{"compound": "As3 Sb1 Se6", "space_group": "No. 11", "system": "missing Se atom, 2e Wyckoff site, (x, y, z) = (0.98, 0.25, 0.63)", "method": "r2SCAN+rVV10 with HSE06 band edges", "remark": "further charges may be stable", "zero phonon line (electron capture at charge +1) [eV]": 0.62, "relaxation energy (electron capture at charge +1) [eV]": 0.46, "mean phonon energy (electron capture at charge +1) [meV]": 12, "lower bound on the Huang Rhys factor (electron capture at charge +1)": 38.5, "classical barrier to nonradiative capture (electron capture at charge +1) [eV]": 0.01}